First-principles data

| Compound | Case | Theory | BE relative to the VBM [eV] | XPS chemical shift [eV] | Initial-state component of the XPS chemical shift [eV] | Final-state part of the XPS binding energy shift [eV] |
|---|---|---|---|---|---|---|
| LN-type zinc metatitanate | O 1s core level, reference: IrO2, in space group 136 | r²SCAN | 528.02 | -1.98 | -3.15 | 1.16 |